Simulation summary

trigonal HfTiNCl2 (P3m1); r²SCAN+rVV10, for the best-conducting or the mean polarisation; lowest plasmon energy (best-conducting or mean polarization): 2.74 eV
tetragonal HfZr2N3 (I4/mmm), wavelength: 633, thickness: 10; r²SCAN, for the best-conducting or the mean polarisation; lowest plasmon energy (best-conducting or mean polarization): 3.34 eV
NaBa2Cu3As3 (P-62m), wavelength: 1550, thickness: 10; r²SCAN, for the best-conducting or the mean polarisation; lowest plasmon energy (best-conducting or mean polarization): 1.39 eV; ħω at interband Im ε = 1 (best-conducting or mean polarization): 0.31 eV
ScNi4B (P6/mmm); r²SCAN, for the best-conducting or the mean polarisation; lowest plasmon energy (best-conducting or mean polarization): 14.52 eV
orthorhombic Pd2Cu2Zn3Sn (Fmmm), wavelength: 800, thickness: 10; PBEsol, for the best-conducting or the mean polarisation; lowest plasmon energy (best-conducting or mean polarization): 13.69 eV
tetragonal PtAuGa4 (P4/mmm); r²SCAN, for the best-conducting or the mean polarisation; lowest plasmon energy (best-conducting or mean polarization): 14.90 eV
tetragonal CaCu2Al2 (I4/mmm); r²SCAN, for the best-conducting or the mean polarisation; lowest plasmon energy (best-conducting or mean polarization): 13.13 eV
CuSe (P-6m2); r²SCAN+rVV10, for the best-conducting or the mean polarisation; lowest plasmon energy (best-conducting or mean polarization): 1.57 eV
orthorhombic CaZn (Cmcm), wavelength: 555, thickness: 10; PBEsol, for the best-conducting or the mean polarisation (remark: above a zero of ε1 at 3.63 eV that is too damped to count); lowest plasmon energy (best-conducting or mean polarization): 10.33 eV
tetragonal Li3Cu2P2 (P-4m2); r²SCAN, for the best-conducting or the mean polarisation; lowest plasmon energy (best-conducting or mean polarization): 1.82 eV
rhombohedral MgPt2Al4 (R-3m); r²SCAN, for the best-conducting or the mean polarisation; lowest plasmon energy (best-conducting or mean polarization): 2.03 eV